{"compound": "W2N3", "space_group": "P-62m", "method": "r2SCAN", "conventional cell volume (10 atoms) [Å³]": 110.9}
{"compound": "TaSiC2", "space_group": "P6_3mc", "method": "PBEsol", "conventional cell volume (Z = 2) [Å³]": 97.47}